{"compound": "Fe2Ni2Ga", "space_group": "R-3m, no. 166", "method": "DFT (PBEsol)", "mean atomic volume [Å³ per atom]": 11.3}
{"compound": "Be2FeF6", "space_group": "C2/c, no. 15", "method": "r²SCAN+U", "conduction-band density-of-states effective mass [mₑ]": 21, "CB effective density of states at 300 K [per cm³]": 2.5e+21, "energy difference from the first conduction band to the next with the same spin [eV]": 0.00, "energy distance to the bottom of the conduction band of opposite spin [eV]": 0.73, "effective hole mass [mₑ]": 40, "effective hole mass for density of states calculations [mₑ]": 17}
{"compound": "a-HfZrAlON (16.5 at.% Hf, 12.9 at.% Zr, 6.4 at.% Al, 55.9 at.% O and 8.3 at.% N)", "method": "r²SCAN+rVV10", "remark": "a learned potential made the glass; this method failed its lab check; its conductivities tend to be low", "harmonic (Allen-Feldman) thermal conductivity at 600 K [W/(m K)]": 1.03}
{"compound": "MgMnFeTaO6", "space_group": "R3", "method": "r²SCAN+U", "volumetric mass density [g/cm3]": 6.28, "E_hull (compound itself excluded from the hull) [meV per atom]": 38}
{"compound": "CaB2C2", "space_group": "I4/mcm, no. 140", "system": "native B interstitial (B_i), growth conditions giving the lowest defect formation energy", "method": "r²SCAN with HSE06 band edges", "remark": "further charges may be stable", "formation energy at the VBM for charge state +3 [eV]": 1.05, "formation energy at the VBM for charge state +1 [eV]": 2.40}
{"compound": "HfPt5Al", "space_group": "P4/mmm, no. 123", "system": "neutral Pt antisite on the Hf site (Pt_Hf), supercell size: 28 atoms, reference: pure elements", "method": "PET-OMat-S (machine-learned potential)", "energy of formation [eV]": 4.79}
{"compound": "CsCrSn2Br8", "space_group": "P-1, no. 2", "method": "r²SCAN+U+rVV10", "mean atomic volume [Å³ per atom]": 33.0}
{"compound": "hafnium oxide (001) (baddeleyite type) with a chromium(110) overlayer", "method": "r²SCAN+rVV10", "interlayer distance at the interface [Å]": 1.51}
{"compound": "InGa2P3", "space_group": "P3m1", "system": "+1.6% biaxial strain in the (0001) plane", "method": "DFT (PBEsol)", "strain energy [meV per atom]": 5.156, "half-trace of the in-plane stress tensor (compression negative) [GPa]": 2.517}
{"compound": "Rb2LiPS4", "space_group": "Fddd, no. 70", "method": "r²SCAN+rVV10 shifted to the HSE06 gap", "direct absorption onset at α = 1 μm⁻¹ [eV]": 4.12, "calculated absorption edge offset above E_g [eV]": 0.28, "direct absorption onset at α = 10 μm⁻¹ [eV]": 5.02, "linear absorption coefficient (direct transitions, 589 nm) [per μm]": 0.00, "η_max of an ideal 0.5 μm thick solar cell (direct transitions only) [%]": 0.0}
{"compound": "K3GaSb2", "space_group": "Ibam, no. 72", "method": "r²SCAN+rVV10", "hole mass along the b-axis [mₑ]": 1.1, "hole mass parallel to the c-axis [mₑ]": 1.9, "effective mass of holes in the a direction [mₑ]": 3.4}
{"compound": "MgS2O7", "space_group": "P-1, no. 2", "system": "missing Mg atom (V_Mg), position 1a, x/a = 0, y/b = 0, z/c = 0", "method": "r²SCAN with HSE06 band edges", "remark": "further charges may be stable", "zero-phonon line (ZPL) for electron capture at q = -1 [eV]": 4.72, "d_FC (electron capture, initial charge state -1) [eV]": 1.67, "mean phonon energy ħω for electron capture at q = -1 [meV]": 101, "Huang–Rhys factor (lower bound) for electron capture in the -1 charge state": 16.5, "classical electron capture barrier ΔE_b (initial charge -1) [eV]": 1.40, "emission maximum assuming radiative electron capture by a center of charge -1 [eV]": 3.05}
{"compound": "AgRuF5", "space_group": "C2/c", "method": "HSE06 hybrid DFT", "calculated direct band gap [eV]": 2.30}
{"compound": "ScZr2Fe", "space_group": "Pnma, no. 62", "method": "r2SCAN meta-GGA", "N_3d(E_F) of Sc in states/(eV·Sc atom)": 0.85, "N_4d(E_F) of Zr in states/(eV·Zr atom)": 1.00, "N_3d(E_F) of Fe in states/(eV·Fe atom)": 0.77}
{"compound": "C12H9Br3N2Zn", "space_group": "P-1, no. 2", "method": "r²SCAN+rVV10 shifted to the HSE06 gap", "calculated absorption edge offset above E_g [eV]": 0.08, "direct absorption onset at α = 10 μm⁻¹ [eV]": 3.03, "linear absorption coefficient (direct transitions, 589 nm) [per μm]": 0.00, "η_max of an ideal 0.5 μm thick solar cell (direct transitions only) [%]": 6.5}
{"compound": "SmNi4Sn2", "space_group": "I4/mcm", "method": "r2SCAN meta-GGA", "ε_2 at 3 eV excluding the intraband (Drude) term": 14, "ε_2 at 5 eV excluding the intraband (Drude) term": 8.4}